First-principles data

Within DFT (PBEsol), rhombohedral alumina [R-3] is found to have a volume of the unit cell (hexagonal axes) of 270.0 Å³ and a number of formula units Z of 6.

Within AM05, tetragonal Sr2ZrTiO6 [P4/mmm] is found to have a volume of the unit cell of 130.2 Å³ and a number of formula units Z of 1.

trigonal Rb2PtC2 [P-3m1] was studied in DFT (r2SCAN), where its volume of the unit cell equals 131.6 Å³ and its number of formula units Z equals 1.

Within DFT (PBEsol), tetragonal VNi5Co4 [P4/mmm] is found to have a volume of the unit cell (10 atoms) of 107.6 Å³.

monoclinic TlInZn2Bi2 [Cm] was studied in DFT (PBEsol), where its volume of the unit cell (48 atoms) equals 1216 Å³ and its volume per atom equals 25.33 Å³.

Within r2SCAN+rVV10, tetragonal InLiO [P4/mmm] is found to have a volume of the unit cell of 39.45 Å³ and a number of atoms in the cell of 3.

Zr3TiAs4 [P3m1] was studied in DFT (PBEsol), where its volume of the unit cell equals 152.6 Å³ and its number of formula units Z equals 1.

V4O7 [P-1] was studied in r2SCAN0, where its volume of the unit cell equals 219.6 Å³, its number of atoms in the cell equals 22 and its volume per atom equals 9.980 Å³.

rhombohedral AsSbSe2Te [R3m] was studied in PBE+D3(BJ), where its volume of the unit cell (hexagonal axes) equals 385.4 Å³ and its number of formula units Z equals 3.

Within hybrid DFT (HSE06), tetragonal RbSr2Y2Ge2O8(AsO4) [I4_1/acd] is found to have a volume of the unit cell of 2331 Å³ and a number of formula units Z of 8.

Within WC, rhombohedral CrInF6 [R-3] is found to have a volume of the unit cell (hexagonal axes) of 318.2 Å³ and a number of formula units Z of 3.

trigonal Hg3S2Se [P3m1] was studied in DFT (PBEsol), where its volume of the unit cell (12 atoms) equals 319.9 Å³.

orthorhombic FeCoPCl [Pmm2] was studied in DFT (LDA), where its volume of the unit cell (4 atoms) equals 59.05 Å³ and its volume per atom equals 14.76 Å³.

rhombohedral Ag2FeSe2O6 [R-3m] was studied in DFT (PBEsol) (remark: not the ground state), where its volume of the unit cell (hexagonal axes) equals 429.8 Å³, its number of formula units Z equals 3 and its volume per atom equals 13.02 Å³.

Within DFT (PBE), monoclinic Ni5Te8 [C2/m] is found to have a volume of the unit cell (Z = 2) of 568.5 Å³.

Within DFT (r2SCAN), hexagonal CaAl2 [P6/mmm] is found to have a volume of the unit cell (3 atoms) of 68.37 Å³.